{"compound": "Pt3Co", "space_group": "P-6m2, hexagonal", "method": "r2SCAN", "conventional cell volume [Å³]": 57.92, "number of formula units Z": 1}
{"compound": "WNbS4", "space_group": "P-6m2, hexagonal", "method": "r²SCAN+rVV10", "conventional cell volume (6 atoms) [Å³]": 112.9}
{"compound": "Co6BSnPb", "space_group": "P4/nmm", "method": "SevenNet-l3i5 (machine-learned potential)", "conventional cell volume [Å³]": 222.6, "number of atoms in the cell": 18}
{"compound": "Heusler SnTiRu2", "space_group": "Fm-3m, cubic", "method": "r2SCAN", "conventional cell volume [Å³]": 244.6, "number of formula units Z": 4}